Computed values

* Hf-Au compound HfAu3 (Pmmn): RPBE cell volume V 150.6 Å³, number of formula units Z 2
* calcium platinum oxide (Ca2Pt3O8) (C2/m): DFT (r2SCAN) volume of the unit cell (26 atoms) 340.6 Å³
* Ba7Nb6O21 (R-3m): r2SCAN+rVV10 volume of the unit cell (hexagonal axes) 1433 Å³, number of formula units Z 3
* P5S3U4 (I4mm): DFT (r2SCAN) conventional cell volume 483.4 Å³, number of formula units Z 2
* C12H10Li2N4O10 (P21/m): r2SCAN+rVV10 conventional cell volume (Z = 1) 340.9 Å³
* Co-Pd-Ni compound CoPd3Ni4 (P4/mmm): MACE-MPA-0 (machine-learned potential) volume of the unit cell (8 atoms) 101.9 Å³, volume per atom 12.74 Å³
* vanadium tin sulfide (VSnS4) (P2/m): PBE+D3(BJ) volume of the unit cell (6 atoms) 116.9 Å³
* barium lanthanum niobium oxide (Ba2LaNbO6) (C2/m): DFT (PBE) unit-cell volume 330.0 Å³, number of formula units Z 2, volume per atom 16.50 Å³
* ClKO4 (I41/a): PET-OMAD-S (machine-learned potential) unit cell volume 363.4 Å³, number of formula units Z 4, volume per atom 15.14 Å³
* Sc8SeTe11 (C2): DFT (PBEsol) volume of the unit cell 1118 Å³, number of formula units Z 2
* potassium cerium mercury sulfide (K2CeHgS4) (P2/m): r2SCAN+rVV10 unit cell volume 207.2 Å³, number of atoms in the cell 8
* CuAu-I-type GaAs0.5Sb0.5: DFT (r2SCAN) unit cell volume 102.9 Å³, number of atoms in the cell 4
* rubidium oxide (Rb2O) (P-3m1): r2SCAN+rVV10 unit cell volume (3 atoms) 84.12 Å³
* Bi2O3 (P-3m1): DFT (PBEsol) unit cell volume (Z = 1) 75.78 Å³
* AlBaFSi (P4/nmm): PET-MAD-S 1.6 (machine-learned potential) cell volume V 174.0 Å³, number of formula units Z 2
* tantalum silicide (TaSi) (P213): PET-MAD-S 1.6 (machine-learned potential) unit cell volume (Z = 4) 122.5 Å³
* zirconium manganese silicide (ZrMnSi) (P4/nmm): r2SCAN+rVV10 unit cell volume (Z = 2) 94.62 Å³
* bismoclite (BiClO): PBE0 volume of the conventional unit cell 118.4 Å³, number of atoms in the cell 6
* C4H4CuIN2S (P-1): r2SCAN+rVV10 unit cell volume (Z = 4) 684.8 Å³
* BiInGa2O6 (R3): MACE-MPA-0+D3(BJ) (machine-learned potential) cell volume V (hexagonal axes) 352.2 Å³, number of atoms in the cell 30
* Sr2NiRh (P21/m): DFT (r2SCAN) unit cell volume 212.4 Å³, number of atoms in the cell 8
* Pb3Se4Sn2Te (R3m): DFT (r2SCAN) conventional cell volume (hexagonal axes) 892.3 Å³, number of formula units Z 3, volume per atom 29.74 Å³
* cadmium sulfide (Cd4S3) (R-3m): hybrid DFT (HSE06) conventional cell volume (hexagonal axes, 21 atoms) 451.5 Å³
* orthorhombic H2Sr: PW91 conventional cell volume 180.0 Å³, number of atoms in the cell 12
* Pt-Li-Ag compound Pt9LiAg2 (P-3m1): vdW-DF3-opt1 unit-cell volume (Z = 1) 181.2 Å³, volume per atom 15.10 Å³
* Ag-Au-Sn compound AgAuSn8 (C222): hybrid DFT (HSE06) unit cell volume (Z = 2) 509.9 Å³
* Ta-Ni-Co compound TaNiCo4 (F-43m): DFT (PBEsol) unit cell volume 276.1 Å³, number of formula units Z 4
* C2NTi9Zn3 (P-3m1): PET-MAD-S 1.6 (machine-learned potential) volume of the unit cell 209.2 Å³, number of atoms in the cell 15
* strontium lead ruthenium oxide (SrPbRu2O6) (I-42m): MACE-MPA-0 (machine-learned potential) conventional cell volume 254.1 Å³, number of atoms in the cell 20
* Sc2HfTe4 (Cmmm): r2SCAN+SOC volume of the conventional unit cell 393.3 Å³, number of atoms in the cell 14
* Pt-Hg compound Pt3Hg2 (P-3m1): DFT (r2SCAN) volume of the unit cell (Z = 1) 86.09 Å³, volume per atom 17.22 Å³
* Sc-Rh-In compound Sc6Rh2In (Immm): DFT (r2SCAN) volume of the unit cell 767.2 Å³, number of formula units Z 4